Computed values

Compound; Symmetry; System; Theory; Result; experiment
tetragonal AgYLa; #107; -; r²SCAN; "ħω_p 3.65 eV; root mean square (RMS) electron velocity on the Fermi surface 4.30 ×10⁵ m/s; λ × ρ0 16.8 ×10⁻¹⁶ Ω m²; smallest intraband plasma frequency 2.46 eV; highest plasma frequency ωp in any direction 4.12 eV; best-axis ρλ 13.4 ×10⁻¹⁶ Ω m²"; -
orthorhombic ZnCaSrAsP; #36; -; r²SCAN; "electron DOS mass mde 0.49 mₑ; CB effective density of states at 300 K 8.7e+18 cm^-3; energy offset of the second conduction band from the first 1.06 eV; mh* 0.54 mₑ; mdh* 0.67 mₑ; effective DOS Nv (T = 300 K) 1.4e+19 cm^-3"; -
monoclinic Ti₂ZrO₆; #8; -; r²SCAN; "B/G 2.68; longitudinal sound velocity 7.66 km s⁻¹; transverse acoustic velocity 3.82 km s⁻¹; vm 4.29 km s⁻¹; Debye characteristic temperature 565 K; minimum phonon thermal conductivity 1.7 W/(m K)"; -
tetragonal Zn₂CdMgS₄; #121; (110) face, Zn₂S₂-terminated, with MgCdS₂ beneath, from the bulk band edges; r²SCAN; E_vac − E_VBM 6.68 eV; -
monoclinic Mn₆OF₁₁; #5; -; HSE06; max abs(m) in Mn atomic spheres 4.28 Bohr magnetons; -
cubic Rh₂La₂O₇; #227; -; r²SCAN; "small-sphere absorption in water over the 400–700 nm range 7.2 μm²/μm³; small-sphere absorption in water over the 700–1350 nm range 7.0 μm²/μm³"; -
monoclinic Mo₂Al₂BiSmO₁₂; #4; temperature: 300; HSE06; HSE06 lattice thermal conductivity κ_lat in the c direction at 300 K from the phonon Boltzmann equation 1.76 W/(m K); -
σ-AlTa₂; -; -; PBEsol+DMFT at 600 K with a fixed double counting, paramagnetic; "DMFT bandgap Eg in the PM phase 0.0 eV; mass enhancement m*/m from DFT+DMFT 1.07; coefficient of the T-linear electronic heat capacity per formula unit in DMFT 4.6 mJ/(mol K²); largest single-axis instantaneous local moment from dynamical mean-field theory 1.69 Bohr magnetons; maximum persistent local moment μ_loc (one Cartesian component, paramagnetic DMFT) 0.09 Bohr magnetons"; band gap = 0 eV (metallic, no gap)
orthorhombic PtPd₂MnO₆; #65; -; PET-OMat-S (machine-learned potential); lowest optical-branch frequency at the BZ center (negative for an imaginary mode) 132.2 cm^-1; -
Sr2HoCu2GaO7; Ima2; -; r²SCAN; average on-site plus induced spin moment μs per Cu 0.63 Bohr magnetons; -
orthorhombic BeTi₃B₄C; #38; -; r²SCAN; magnetic moment per atom 0.00 μB/atom; -
trigonal Cu₃CsO₂; #164; negative charge carriers (e⁻); r2SCAN with spin–orbit coupling; "maximum PF/τ at 300 K 14 ×10¹⁰ W/(m K² s); maximum PF/τ at 600 K 38 ×10¹⁰ W/(m K² s); maximum PF/τ at 900 K 57 ×10¹⁰ W/(m K² s)"; -